Simulation summary

crystal; space group; theory; states at the Fermi level [per eV per atom]
SnV₆P; Pm-3; r²SCAN; 0.84
FeZrSc₂; Cmcm; r²SCAN; 0.75
GaNi₉V₂; P4/mmm; r²SCAN; 0.65
GaVNi₂; Fm-3m; r²SCAN; 0.71